First-principles data

[PBEsol] Heusler MnCo2Ge, biaxially strained by -3% in the (001) plane: lowest optical-branch frequency at the BZ center (negative for an imaginary mode) = 219.6 cm⁻¹
[r2SCAN] RbOH [Cmc21], (110) surface, ending in H over O, from the bulk band edges: VBM depth below vacuum = 4.6 eV